First-principles data

At the r2SCAN+rVV10 level, PdTlKBr₆ (C2, no. 5) shows an avg. Bader vol. (K) of 22.0 Å^3, an avg. Bader vol. (Tl) of 20.5 Å^3, an avg. Bader vol. (Pd) of 18.8 Å^3 and an avg. Bader vol. (Br) of 37.8 Å^3.